Calculated properties

Q: What does PET-OMAD-S (machine-learned potential) give for Ti2AuC (space group P63/mmc)?
A: The cell volume V is 107.6 Å³, the number of atoms in the cell is 8 and the volume per atom is 13.45 Å³.

Q: What does DFT (PBEsol) give for GaAlP2 (space group Pmm2)?
A: The unit cell volume is 243.4 Å³ and the number of atoms in the cell is 12.